Computed values

Compound  Symmetry  Theory  Remark  Result
Na2PbBr4  C2/m  DFT (r2SCAN)  -  unit-cell volume 446.4 Å³; number of atoms in the cell 14
GeSbSe$_4$  Imm2  r2SCAN+rVV10  -  unit cell volume (96 atoms) 2724 Å³
LaW$_2$Si$_2$C  P4/mmm  HISS+SOC  -  volume of the conventional unit cell 96.54 Å³; number of formula units Z 1; volume per atom 16.09 Å³
PbHg$_2$Zn$_2$O$_5$  C2/m  DFT (PBE)  -  volume of the conventional unit cell (20 atoms) 278.1 Å³
hexagonal Li3P  P63/mmc  PBE+D3  -  unit-cell volume 111.1 Å³; number of formula units Z 2
CdCSe$_3$  R$\bar{3}$c  DFT-LDA  -  cell volume (hexagonal axes) 655.0 Å³; number of atoms in the cell 30
ordered InAs$_{0.5}$Sb$_{0.5}$  P3m1  DFT (PBEsol)  -  unit-cell volume 126.8 Å³; number of atoms in the cell 4
LaYScAlO$_6$  I$\bar{4}$  SevenNet-l3i5 (machine-learned potential)  -  unit cell volume 237.4 Å³; number of formula units Z 2
Al$_3$N$_2$As  I$\bar{4}$m2  DFT (PBEsol)  -  unit cell volume (12 atoms) 164.2 Å³; volume per atom 13.68 Å³
Sn$_2$Pt$_2$S$_6$TeSe  Cm  rVV10  doubtful: it relaxed to a cell whose proportions differ from the given one's by over 8%  volume of the conventional unit cell 544.5 Å³; number of formula units Z 2; volume per atom 22.69 Å³
WMoN2  Imm2  PET-OMAD-S (machine-learned potential)  -  volume of the unit cell 79.94 Å³; number of atoms in the cell 8; volume per atom 9.992 Å³
HfSiSe  P4/nmm  r2SCAN+rVV10  -  conventional cell volume 107.7 Å³; number of formula units Z 2
VGaRu$_2$  P4/mmm  hybrid DFT (HSE06)  -  volume of the unit cell (4 atoms) 52.85 Å³
NpRh2Si2  I4/mmm  DFT (r2SCAN)  -  unit cell volume (Z = 2) 167.3 Å³
LiGdSn  P$\bar{6}$2m  DFT (r2SCAN)  -  unit cell volume (9 atoms) 219.5 Å³
Rb$_3$Na$_3$As$_2$  R$\bar{3}$m  DFT-LDA  -  unit-cell volume (hexagonal axes) 815.3 Å³; number of formula units Z 3; volume per atom 33.97 Å³
PdSbAs  P2$_1$3  DFT (r2SCAN)  -  conventional cell volume (Z = 4) 247.7 Å³
RuCo5Cu  P-6m2  DFT (PBE)  -  volume of the conventional unit cell 161.4 Å³; number of atoms in the cell 14; volume per atom 11.53 Å³
Zr$_3$SiN  Cmcm  DFT (r2SCAN)  -  volume of the conventional unit cell (20 atoms) 332.2 Å³
Cs$_2$AgFeBr$_6$  P$\bar{3}$m1  r2SCAN+rVV10  -  volume of the unit cell (10 atoms) 317.2 Å³
NaCdAuTe$_2$  Pccm  r2SCAN+rVV10  -  unit-cell volume (Z = 2) 296.5 Å³
MoCoNi$_2$Si$_5$  Imm2  DFT (PBEsol)  -  volume of the unit cell 238.7 Å³; number of formula units Z 2
Al2S3  Cc  DFT (r2SCAN)  -  volume of the conventional unit cell 435.6 Å³; number of atoms in the cell 20
Mg2Cd2TeSe3  C2  r2SCAN+rVV10  -  volume of the unit cell 459.8 Å³; number of formula units Z 2
AlB$_3$N$_4$  Pmm2  PBE+D3(BJ)  -  conventional cell volume (8 atoms) 79.41 Å³
Ba$_2$Mn$_3$As$_2$O$_2$  I$\bar{4}$m2  MACE-MPA-0 (machine-learned potential)  -  cell volume 377.9 Å³; number of atoms in the cell 18
hexagonal boron nitride  -  DFT-LDA  -  unit-cell volume (4 atoms) 35.01 Å³
AlGaTe$_5$  I$\bar{4}$  PET-OMAD-S (machine-learned potential)  -  cell volume (14 atoms) 422.8 Å³
LaPdCu4  Cmmm  DFT (r2SCAN)  -  conventional cell volume 191.3 Å³; number of atoms in the cell 12
Cs2KRbAu4Se4  Imm2  DFT (PBEsol)  -  unit cell volume 797.0 Å³; number of formula units Z 2; volume per atom 33.21 Å³
ordered NbPSe$_{0.75}$S$_{0.25}$  C2  PET-MAD-S 1.6 (machine-learned potential)  -  volume of the conventional unit cell 410.5 Å³; number of atoms in the cell 24; volume per atom 17.11 Å³
strontium aluminum niobate  P4/mmm  DFT (PBEsol)  -  cell volume 119.4 Å³; number of atoms in the cell 10